Calculated properties

We ran r2SCAN on GeSb2S4 in R-3m and found that its conduction-band effective mass is 0.24 m_0. When La2GeBr2 in R-3m is calculated with r2SCAN+rVV10, the conduction-band effective mass is 0.48 m_0. When Bi2AgF8 in C2/m is calculated with r2SCAN, the conduction-band effective mass is 43.00 m_0. We ran LDA (VWN) on MnNa2H6 in Fm-3m and found that its conduction-band effective mass is 1.52 m_0. When CuF in I41/amd is calculated with r2SCAN, the conduction-band effective mass is 1.70 m_0. We ran PBEsol on InB4PAs4 in I-4 and found that its conduction-band effective mass is 0.34 m_0. We ran r2SCAN+rVV10 on CdAg2GeCl6 in R3 and found that its conduction-band effective mass is 0.90 m_0. We ran r2SCAN+rVV10 on C4H8Br4STe in P-1 and found that its conduction-band effective mass is 1.40 m_0. When AgYOS in R-3m is calculated with r2SCAN, the conduction-band effective mass is 0.49 m_0. When CaAg2S2 in P-3m1 is calculated with LDA, the conduction-band effective mass is 0.15 m_0. When IrFrTeO6 in Imma is calculated with r2SCAN, the conduction-band effective mass is 1.00 m_0. We ran r2SCAN+rVV10 on GaKI4 in P21/c and found that its conduction-band effective mass is 1.60 m_0. When Pb4GeSe2Te3 in R3m is calculated with r2SCAN, the conduction-band effective mass is 0.15 m_0. When TaGa2SbO8 in Cmmm is calculated with r2SCAN, the conduction-band effective mass is 0.62 m_0. When Ba5TeS4 in C2/m is calculated with r2SCAN+rVV10, the conduction-band effective mass is 0.44 m_0. When SnCa2O4 in P42/ncm is calculated with r2SCAN, the conduction-band effective mass is 0.43 m_0. We ran r2SCAN+U+rVV10 on FeAgLiBr5 in C2/c and found that its conduction-band effective mass is 24.00 m_0. When Au2BaGeSe2S2 in C2 is calculated with r2SCAN+rVV10, the conduction-band effective mass is 0.38 m_0. When HfCe2Ca3P6 in C2/m is calculated with r2SCAN, the conduction-band effective mass is 2.80 m_0. When RbTlGa2Cl8 in R-3 is calculated with r2SCAN+rVV10, the conduction-band effective mass is 0.90 m_0. We ran r2SCAN+rVV10 on KRb3Cs2H6 in C2/m and found that its conduction-band effective mass is 0.56 m_0. When BeAg2Br4 in I-42m is calculated with r2SCAN+rVV10, the conduction-band effective mass is 0.32 m_0. We ran HLE16 on Na4TeO5 in I4 (+1% biaxial strain parallel to (110), zero out-of-plane strain) and found that its conduction-band effective mass is 0.97 m_0. We ran r2SCAN+rVV10 on NaBa2CeS4 in P2/m and found that its conduction-band effective mass is 0.57 m_0. We ran r2SCAN+rVV10 on TiAu3KSe4 in P-43m and found that its conduction-band effective mass is 0.20 m_0. We ran r2SCAN+rVV10 on C12H13F3N2O5 in P1 and found that its conduction-band effective mass is 3.60 m_0. When NpCCl in C2/m is calculated with r2SCAN+rVV10, the conduction-band effective mass is 1.60 m_0. When GeAs4Se7 in P-3m1 is calculated with r2SCAN+rVV10, the conduction-band effective mass is 0.25 m_0. We ran r2SCAN on Li5S2Cl in P21/c and found that its conduction-band effective mass is 0.49 m_0. When CdTlKF4 in I4mm is calculated with r2SCAN, the conduction-band effective mass is 0.76 m_0. When CoMn2Ti3P6O24 in P1 is calculated with r2SCAN+U, the conduction-band effective mass is 41.00 m_0. When Li2CeCmMo4O16 in P-4 is calculated with r2SCAN+U, the conduction-band effective mass is 2.10 m_0.